First-principles data

Crystal & Symmetry & Theory & Volume of the conventional unit cell (Z = 1) [Å³] \\
\hline
trigonal Li$_{3}$LaAs$_{2}$ (lithium lanthanum arsenide) & P$\bar{3}$m1 & r²SCAN+D3(BJ) & 113.4 \\